Calculations on WSSe [P3m1, No. 156] with PET-OMat-S+D3(BJ) (machine-learned potential) yield a unit cell volume (9 atoms) of 168.5 Å³.
Calculations on AlLa$_3$S$_6$ [P3m1, No. 156] with r2SCAN+SOC yield a unit cell volume of 248.4 Å³ and a number of formula units Z of 1.
Calculations on Zn₂CuMgO₄ [I4̄2m] with BEEF-vdW yield a unit cell volume of 199.1 Å³ and a number of formula units Z of 2.
With LAK, we obtain for In$_2$BaO$_4$ [P2$_1$/c, No. 14] a unit cell volume of 854.6 Å³, a number of atoms in the cell of 56 and a volume per atom of 15.26 Å³.